Q: What does SevenNet-0 (machine-learned potential) give for spinel ZnIn2O4 (space group Fd-3m)?
A: The unit cell volume (Z = 8) is 742.1 Å³.

Q: What does PBEsol give for rhombohedral Li₂HfMoO₆ (space group R3)?
A: The cell volume (hexagonal axes) is 315.8 Å³ and the number of atoms in the cell is 30.

Task: estimate the HSE06 result for hexagonal TaCo₃ (space group P6₃/mmc).
Answer: cell volume 91.98 Å³ and number of atoms in the cell 8

Q: What does PET-OMat-S (machine-learned potential) give for orthorhombic TiMoIrAg (space group Pmm2)?
A: The conventional cell volume (Z = 1) is 62.81 Å³.

Q: What does r2SCAN give for tetragonal LaCo₄AlO₃N (space group P4mm)?
A: The unit cell volume (Z = 1) is 113.6 Å³.

Q: What does PBEsol give for Sn2S3Se (space group Imm2)?
A: The unit cell volume is 572.8 Å³ and the number of formula units Z is 4.

Q: What does r2SCAN+D4 give for monoclinic Li₂BiAsS₄ (space group P2₁)?
A: The conventional cell volume is 344.6 Å³, the number of formula units Z is 2 and the volume per atom is 21.54 Å³.

Q: What does r2SCAN+rVV10 give for orthorhombic Hf₃MoAs₆ (space group Pmc2₁)?
A: The unit-cell volume (80 atoms) is 1470 Å³.